Within HISS, Si substituting for Ga in Rh2Ga2Ge (P-3m1) (1 in 12) is found to have a density of states within about 0.4 eV of the Fermi level of 0.289 states/eV per atom.
Within r²SCAN+rVV10, P42/mnm MgF2(110) on P63/m Ba4Ta2O9(10-12) is found to have a work of separation of 0.76 J/m², a shortest distance across of 1.94 Å and an interface dipole of 1.16 eV.
Within r2SCAN meta-GGA, Zr₃InN (P1̄) is found to have a volume of 18.6 Å³ per atom.
Cmc21 Si2N2O(110) on P42/mnm MgTa2O6(101) was studied in r²SCAN+rVV10, where its work of separation equals 2.33 J/m², its shortest distance across equals 1.62 Å and its interface dipole equals 0.60 eV.
A vacant P site (Va_P) in BeSiAsP (I2₁2₁2₁) was studied in r²SCAN with HSE06 band edges, where its zero phonon line (hole capture at charge 0) equals 0.86 eV, its relaxation energy (hole capture at charge 0) equals 0.21 eV, its mean phonon energy (hole capture at charge 0) equals 31 meV, its lower bound on the Huang Rhys factor (hole capture at charge 0) equals 6.8, its classical barrier to nonradiative capture (hole capture at charge 0) equals 0.49 eV and its emission peak if radiative (hole capture at charge 0) equals 0.65 eV.
HgₓZn₁₋ₓS (x = 0.5625)/ZnSe (substrate: GaAs(001)) was studied in HSE06 with spin–orbit coupling, where its electron barrier from the first layer into the second equals 1.137 eV, its hole barrier from the first layer into the second equals -0.221 eV, its calculated first layer's gap equals 1.402 eV and its calculated second layer's gap equals 2.318 eV.
ZrWSi (Pnma) was studied in r2SCAN meta-GGA, where its formation energy equals -0.68 eV per atom.
Within r2SCAN meta-GGA, Mo₂Al₁₃ (P1̄) is found to have a plasma frequency of 3.43 eV, a rms Fermi velocity of 5.52 ×10⁵ m/s, a resistivity times mean free path of 25.4 ×10⁻¹⁶ Ω m², a lowest plasma frequency of 2.48 eV, a highest plasma frequency of 4.48 eV and a resistivity times mean free path along best axis of 16.6 ×10⁻¹⁶ Ω m².
Al₂Ga₃P₄Sb (R3m) was studied in HSE06 hybrid DFT, where its formation energy equals -0.50 eV per atom.
PtZn₂Ga (C2/m) was studied in r2SCAN meta-GGA, where its interband ε2 (0.5 eV) equals 29, its interband ε2 (0.75 eV) equals 20, its interband ε2 (1 eV) equals 22, its interband ε2 (1.25 eV) equals 23, its interband ε2 (1.5 eV) equals 18 and its interband ε2 (2 eV) equals 18.
Within r2SCAN meta-GGA, TiVS₃ (P2₁/m) is found to have a quadrupole coupling size (V) of 3.28 MHz and a highest NQR line (V) of 0.656 MHz.
Within r²SCAN+U, Rb₂MnZr₃O₈ (R3m) is found to have a distance to the next valence band of its spin of 0.07 eV.
Within HSE06 hybrid DFT, n-type carriers in K₃HoV₂O₈ (P3̄m1) is found to have a Seebeck coefficient at 900 K (doping 1e+18 per cm³) of -762 μV/K, a Seebeck coefficient at 900 K (doping 1e+19 per cm³) of -564 μV/K, a Seebeck coefficient at 900 K (doping 1e+20 per cm³) of -367 μV/K and a Seebeck coefficient at 900 K (doping 1e+21 per cm³) of -178 μV/K.
Within r2SCAN meta-GGA, cubic Cs₂SnBr₆ is found to have a lattice constant a of 10.989 Å. Experimentally, it has a = 10.77 Å (K2PtCl6 type).
a ScHf₃N₄(110) slab (Pm3̄m) (top layer half a plane of Hf₂N₂, then ScHfN₂) was studied in r2SCAN meta-GGA, where its tensile surface stress averaged over directions equals 2.3 N/m.
BaSb₂O₆ (C2/c) was studied in rSCAN, where its calculated band gap equals 3.09 eV.
Within r2SCAN meta-GGA, YZrTaO₆ (P4₂nm) (in the unit cell of ScZrTaO₆) is found to have a mean distance to the nearest neighbour of 1.993 Å and a mean distance from the Y site to its 6 nearest neighbours of 2.189 Å.
Dy₄FeGa₁₂ (Im3̄m) was studied in r2SCAN meta-GGA, where its permittivity at 633 nm (ε1) equals -4.2 and its permittivity at 633 nm (ε2) equals 27.
Ba₆EuCl₂F₁₂ (P6̄) was studied in r2SCAN meta-GGA, where its electrons per atom (filled shells, Cl 3p) equals 5.7, its band centre from the valence band top (filled shells, Cl 3p) equals -5.81 eV, its electrons per atom (filled shells, F 2p) equals 5.7 and its band centre from the valence band top (filled shells, F 2p) equals -6.93 eV.
ScRuIn (Cmcm) was studied in r2SCAN meta-GGA, where its mean Bader charge (Sc) equals 1.45 e, its mean Bader charge (Ru) equals -1.24 e and its mean Bader charge (In) equals -0.20 e.
Within DFT (PBEsol), a BaInGa₂Ge(100) slab (C2) (thickness t = 7.2 Å) is found to have a work function of 3.71 eV.
Lu2Pt (Pnma) was studied in r2SCAN meta-GGA, where its mean Bader basin volume (Lu) equals 16.7 Å³ and its mean Bader basin volume (Pt) equals 35.9 Å³.
hcp Cd (P6₃/mmc) (P = 1.5 GPa) was studied in r2SCAN meta-GGA (remark: without LO-TO splitting), where its highest zone-center phonon frequency equals 115 cm⁻¹.
Within r2SCAN meta-GGA, Ta2Co3 (Fdd2) is found to have an absorption of a small sphere in water (400 to 700 nm) of 9.7 μm²/μm³ and an absorption of a small sphere in water (700 to 1350 nm) of 3.0 μm²/μm³.
Within r²SCANh, Ag₂MgSiTe₄ (I4̄2m) is found to have a net magnetic moment of 0.00 μB per atom.
The C–Ti complex (C_Al–Ti_Al) in alpha-Al₂O₃ was studied in r2SCAN meta-GGA (remark: C_Al–Ti_Al(-3) has rearranged away from the named sites; C_Al–Ti_Al(-4) has rearranged away from the named sites; the host may rearrange around C_Al–Ti_Al(-4)), where its transition level above valence band (-3/-4) equals 5.72 eV.
The B–Mg complex (B_C–Mg_C) in diamond (C) was studied in r2SCAN meta-GGA, where its binding energy (positive if they attract) (B_C(-1) + Mg_C(+1) → B_C–Mg_C(0)) equals 1.47 eV, its binding energy (positive if they attract) (B_C(-1) + Mg_C(0) → B_C–Mg_C(-1)) equals 0.66 eV and its binding energy (positive if they attract) (B_C(-1) + Mg_C(-1) → B_C–Mg_C(-2)) equals -1.15 eV.
Within r²SCAN with spin–orbit coupling, holes in Ag₃Bi₃SnSe₈ (R3̄m) (remark: The undoped crystal's own electrons and holes change the coefficient by 10 μV/K or more up to 10¹⁹ per cm³ at 300 K, up to 10²⁰ at 600 K and up to 10²⁰ at 900 K, and the second set's often at heavier doping and lower temperature too. Those values hang on the gap, and on giving electrons and holes the same relaxation time. r2SCAN usually makes a gap too narrow. HSE06 gives these bands a gap of 0.45 eV) is found to have a Seebeck coefficient at 300 K (doping 1e+18 per cm³) of 165 μV/K, a Seebeck coefficient at 300 K (doping 1e+19 per cm³) of 265 μV/K, a Seebeck coefficient at 300 K (doping 1e+20 per cm³) of 134 μV/K and a Seebeck coefficient at 300 K (doping 1e+21 per cm³) of 71 μV/K.
a Li₃TaTe₄(110) slab (P4̄3m) was studied in r²SCAN+rVV10 (remark: perhaps lowered by a distortion), where its surface energy equals 0.30 J/m².
Within r2SCAN meta-GGA, Zn₃InGaO₆ (R3m) is found to have a vibrational free energy (50 K) of 62 meV/atom, a vibrational free energy (100 K) of 61 meV/atom, a vibrational free energy (200 K) of 51 meV/atom, a vibrational free energy (298 K) of 34 meV/atom, a vibrational free energy (600 K) of -56 meV/atom and a vibrational free energy (1000 K) of -230 meV/atom.
Within r2SCAN meta-GGA, Ag2Nb3TeSe6 (Amm2) is found to have a field gradient Vzz (Ag) of 8.80 ×10²¹ V/m², a field gradient's asymmetry (Ag) of 0.50, a field gradient Vzz (Te) of 77.7 ×10²¹ V/m² and a field gradient's asymmetry (Te) of 0.03.
Within r²SCAN with HSE06 band edges, NbCrN on β-Ga2O3(001) (remark: this method failed its lab check) is found to have an electron barrier of 0.28 eV and a hole barrier of 3.91 eV.